r2SCAN+rVV10 gives MnSe₄Zn₃ (space group P-43m) a highest longitudinal piezoelectric stress constant of 0.06 C/m2, a maximum longitudinal piezoelectric strain coefficient of 1.0 pC/N, a highest piezoelectric charge constant in shear of 1.6 pC/N, a hydrostatic piezoelectric coefficient d_h of 0.0 pC/N and a largest thin-film transverse piezoelectric coefficient e31,f of 0.06 C/m2.